Computed values

Task: estimate the r2SCAN+rVV10 result for Ca$_{2}$SBr$_{2}$ in R-3m.
Answer: in-plane (ab) electron effective mass 0.58 mₑ

Q: What does r2SCAN+rVV10 give for FrK2Cu3As2 in R-3m?
A: The in-plane (ab) electron effective mass is 0.33 mₑ and the electron effective mass along the c axis is 0.41 mₑ.

Task: estimate the r2SCAN+rVV10 result for HfSiTe4 in Cmc21.
Answer: m$_{e}$* along a 0.39 mₑ, electron effective mass along the c axis 0.44 mₑ and electron effective mass along the b axis 0.68 mₑ

Q: What does r2SCAN+rVV10 give for Na2ZnGe2Se6 in I4/mcm?
A: The in-plane (ab) electron effective mass is 0.46 mₑ and the electron effective mass along the c axis is 0.45 mₑ.

Task: estimate the r2SCAN+U result for LiMnCr$_{2}$F$_{8}$ in Cmm2.
Answer: electron effective mass along the c axis 2.9 mₑ, m$_{e}$* along a 8.9 mₑ and electron effective mass along the b axis 12 mₑ

Task: estimate the r²SCAN result for Ca$_{2}$SeS in P4/nmm.
Answer: in-plane (ab) electron effective mass 0.41 mₑ and electron effective mass along the c axis 0.44 mₑ

Task: estimate the r²SCAN result for NaBeAs in P6$_{3}$/mmc.
Answer: in-plane (ab) electron effective mass 0.55 mₑ and electron effective mass along the c axis 0.61 mₑ

Q: What does r2SCAN+U give for CaLa$_{2}$VO$_{6}$ in P2$_{1}$/c?
A: The electron effective mass along the b axis is 1.9 mₑ, the electron effective mass m$_{e}$* at 4° from a is 2.4 mₑ and the m$_{e}$* (4° from c*) is 7.3 mₑ.

Q: What does r²SCAN give for Ca$_{2}$CeHfAs$_{4}$ in P2/m?
A: The electron effective mass along the b axis is 0.36 mₑ, the electron effective mass m$_{e}$* at 4° to [101] is 0.55 mₑ and the electron effective mass m$_{e}$* at 5° to [10−1] is 3.0 mₑ.

Task: estimate the r²SCAN result for YBiO4 in P21/c.
Answer: electron effective mass m$_{e}$* at 9° to [101] 0.44 mₑ, electron effective mass along the b axis 0.45 mₑ and electron effective mass m$_{e}$* at 9° to [10−1] 0.53 mₑ

Q: What does r²SCAN give for BaPtSeO$_{6}$ in P312?
A: The in-plane (ab) electron effective mass is 1.1 mₑ and the electron effective mass along the c axis is 2.3 mₑ.

Task: estimate the r2SCAN+U result for Mn$_{2}$InTaO$_{6}$ in R3.
Answer: in-plane (ab) electron effective mass 0.39 mₑ and electron effective mass along the c axis 0.68 mₑ

Task: estimate the r²SCAN result for GaIrSe3 in Pnma.
Answer: m$_{e}$* along a 0.91 mₑ, electron effective mass along the b axis 0.94 mₑ and electron effective mass along the c axis 1.2 mₑ

Task: estimate the r²SCAN result for Ba$_{2}$NF in R-3m.
Answer: in-plane (ab) electron effective mass 0.57 mₑ and electron effective mass along the c axis 0.56 mₑ

Task: estimate the r2SCAN+U result for AgMnVO$_{4}$ in Pnma.
Answer: electron effective mass along the b axis 1.0 mₑ, m$_{e}$* along a 1.2 mₑ and electron effective mass along the c axis 2.5 mₑ

Task: estimate the r²SCAN result for K2PuNb3O12 in R-3m.
Answer: in-plane (ab) electron effective mass 1.8 mₑ and electron effective mass along the c axis 0.95 mₑ

Task: estimate the r2SCAN+rVV10 result for C32H32N6O2 in P-1.
Answer: effective mass m$_{n}$* for electrons 6° away from the c axis 6.5 mₑ and electron effective mass m$_{e}$* at 10° to [1−10] 16 mₑ

Task: estimate the r2SCAN+U+rVV10 result for CrI$_{2}$Br in C2/m.
Answer: m$_{e}$* (4° from c*) 1.1 mₑ, electron effective mass along the b axis 2.6 mₑ and electron effective mass m$_{e}$* at 4° from a 3.4 mₑ

Q: What does r2SCAN+rVV10 give for HfCl2F2 in P2/c?
A: The electron effective mass m$_{e}$* at 13° to [101] is 1.6 mₑ, the electron effective mass m$_{e}$* at 9° to [10−1] is 3.8 mₑ and the electron effective mass along the b axis is 4.3 mₑ.

Q: What does r2SCAN+rVV10 give for RbPr2CuS4 in Cmcm?
A: The m$_{e}$* along a is 0.32 mₑ, the electron effective mass along the b axis is 0.88 mₑ and the electron effective mass along the c axis is 2.1 mₑ.

Task: estimate the r2SCAN+rVV10 result for LaCe2I6 in P-1.
Answer: electron effective mass m$_{e}$* at 4° from a 19 mₑ

Task: estimate the r2SCAN+rVV10 result for K$_{3}$Ac$_{2}$InS$_{6}$ in C2/m.
Answer: electron effective mass m$_{e}$* at 5° from a 0.51 mₑ, electron effective mass along the b axis 0.54 mₑ and m$_{e}$* (5° from c*) 1.3 mₑ

Task: estimate the r²SCAN result for CaCO$_{3}$ in P-1.
Answer: m$_{e}$* (29° from c*) 1.4 mₑ, electron effective mass m$_{e}$* at 34° from a 1.6 mₑ and m$_{e}$* at 39° from b 2.2 mₑ

Task: estimate the r2SCAN+rVV10 result for C10H5FO3 in P-1.
Answer: m$_{e}$* along a 0.78 mₑ and m$_{e}$* at 7° from b 9.1 mₑ

Task: estimate the r2SCAN+rVV10 result for C₂₂H₁₈CuEr₂N₂O₁₈ in P1̄, triclinic.
Answer: electron effective mass along the b axis 20 mₑ

Task: estimate the r2SCAN+rVV10 result for TlScP2Se7 in C2.
Answer: electron effective mass perpendicular to the bc plane 0.32 mₑ, electron effective mass along the b axis 0.47 mₑ and electron effective mass along the c axis 3.6 mₑ

Q: What does r²SCAN give for CuGaSnS$_{4}$ in I-4?
A: The in-plane (ab) electron effective mass is 0.23 mₑ and the electron effective mass along the c axis is 0.31 mₑ.

Task: estimate the r2SCAN+rVV10 result for YAgTeSe in Cmm2.
Answer: electron effective mass along the c axis 0.25 mₑ, electron effective mass along the b axis 0.55 mₑ and m$_{e}$* along a 2.6 mₑ

Task: estimate the r²SCAN result for Zn$_{4}$O$_{3}$S in I-42m.
Answer: in-plane (ab) electron effective mass 0.20 mₑ and electron effective mass along the c axis 0.18 mₑ

Q: What does r2SCAN+rVV10 give for Sb$_{2}$AsSe$_{2}$ in C2/m?
A: The electron effective mass m$_{e}$* at 6° from a is 0.070 mₑ, the m$_{e}$* (6° from c*) is 0.97 mₑ and the electron effective mass along the b axis is 1.1 mₑ.

Q: What does r2SCAN+U give for NaNiInCl$_{6}$ in P-31c?
A: The in-plane (ab) electron effective mass is 29 mₑ and the electron effective mass along the c axis is 41 mₑ.

Q: What does r2SCAN+rVV10 give for C$_{17}$H$_{19}$NO$_{2}$ in P2$_{1}$?
A: The electron effective mass m$_{e}$* at 13° from a is 2.9 mₑ and the m$_{e}$* (13° from c*) is 6.4 mₑ.